First-principles data

Q: What does r2SCAN+rVV10 give for an amorphous solid of 54.8% PbO, 18.3% Bi2O3, 9.1% Al2O3, 17.8% SiO2 by moles (remark: a learned potential made the glass)?
A: The vibrational entropy S_vib at room temperature is 3.26 k_B per atom and the zero-point energy is 60.7 meV atom⁻¹.

Q: What does PBEsol+DMFT give for tetragonal Ru4CoAu4 (I4/mmm)?
A: The electronic specific-heat coefficient γ is 86.328 mJ/(mol K²).

Task: estimate the PET-OMAD-S (machine-learned potential) result for rhombohedral cadmium cyanamide (CdCN2) (R-3m).
Answer: linear CTE α_avg (300 K) 9.459 ppm/K, mode-averaged Grüneisen parameter at room temperature 1.081, heat capacity C_p at room temperature 71.32 J/(mol K) and S(298.15 K) 86.88 J/(mol K)

When Pd3Sn (Pm-3m) is measured, the linear thermal expansion coefficient is 12.8 10⁻⁶/K (293 K).
Task: estimate the PBEsol result for atokite (Pd3Sn).
Answer: linear CTE α_avg (300 K) 12.02 ppm/K, mode-averaged Grüneisen parameter at room temperature 2.553, heat capacity C_p at room temperature 98.76 J/(mol K) and S(298.15 K) 151.20 J/(mol K)

Q: What does PBEsol+DMFT give for an isolated sheet of monoclinic VSn2Se6 (C2/m) (1-layer slab)?
A: The electronic specific-heat coefficient γ is 44.838 mJ/(mol K²).

Task: estimate the r2SCAN+rVV10 result for glassy Zr13La9.9Hf6.5Nb4.8O65.8 (remark: a learned potential made the glass).
Answer: vibrational entropy S_vib at room temperature 2.51 k_B per atom and zero-point energy 64.2 meV atom⁻¹

Q: What does PBEsol+DMFT give for tetragonal Ta5Ru (P4/mmm)?
A: The electronic specific-heat coefficient γ is 10.950 mJ/(mol K²).

Q: What does PBEsol give for trigonal Mg2SnS3 (P-3m1)?
A: The heat capacity C_p at room temperature is 143.34 J/(mol K), the S(298.15 K) is 189.42 J/(mol K) and the orientationally averaged refractive index in the long-wavelength limit is 2.920.

As measured, CdSiAs2 (I-42d) has a standard entropy of 150.8 J/(mol K).
Task: estimate the r2SCAN result for tetragonal cadmium silicon arsenide (CdSiAs2) (P-4m2).
Answer: lowest zone-centre optic mode frequency (negative when imaginary) 54.74 cm-1, linear CTE α_avg (300 K) 6.006 ppm/K, mode-averaged Grüneisen parameter at room temperature 0.759, heat capacity C_p at room temperature 92.20 J/(mol K) and S(298.15 K) 135.44 J/(mol K)

Task: estimate the PBEsol+DMFT result for hexagonal TiAl2 (P63/mmc).
Answer: electronic specific-heat coefficient γ 2.526 mJ/(mol K²)

Task: estimate the r2SCAN result for monoclinic Sc3Ta2WC6 (C2/m).
Answer: E_above_hull 0.0 meV atom⁻¹, atomisation energy per atom 7.52 eV/atom, density of states at the Fermi level 0.19 per eV per atom, unenhanced Sommerfeld coefficient γ 5.3 mJ/(mol K²), density 9.08 g/cm3 and formation energy with SOC -0.711 eV/atom

Task: estimate the r2SCAN result for Pt2SnGe (Pmmn).
Answer: E_above_hull 19 meV atom⁻¹, atomisation energy per atom 5.15 eV/atom, density of states at the Fermi level 0.33 per eV per atom, unenhanced Sommerfeld coefficient γ 3.12 mJ/(mol K²), density 12.94 g/cm3 and formation energy with SOC -0.488 eV/atom

Q: What does r2SCAN give for Li2RuO3 (C2/m)?
A: The E_above_hull is 0.0 meV atom⁻¹, the atomisation energy per atom is 4.71 eV/atom, the density of states at the Fermi level is 0.02 per eV per atom, the unenhanced Sommerfeld coefficient γ is 0.36 mJ/(mol K²) and the density is 5.18 g/cm3.

Task: estimate the r2SCAN, harmonic, at constant volume result for orthorhombic Zr3GeN (Cmcm).
Answer: harmonic heat capacity C_V at 298 K (r2SCAN) 110.0 J/(mol K)

Q: What does r2SCAN give for Hf4Fe3Rh (Pmmm)?
A: The E_above_hull is 45 meV atom⁻¹, the atomisation energy per atom is 5.95 eV/atom, the density of states at the Fermi level is 0.43 per eV per atom, the unenhanced Sommerfeld coefficient γ is 8.08 mJ/(mol K²), the density is 12.77 g/cm3 and the formation energy with SOC is -0.350 eV/atom.

Q: What does r2SCAN give for orthorhombic LaMg4Pd (Pmma)?
A: The E_above_hull is 14 meV atom⁻¹, the atomisation energy per atom is 2.84 eV/atom, the density of states at the Fermi level is 0.71 per eV per atom, the unenhanced Sommerfeld coefficient γ is 10.02 mJ/(mol K²) and the density is 3.99 g/cm3.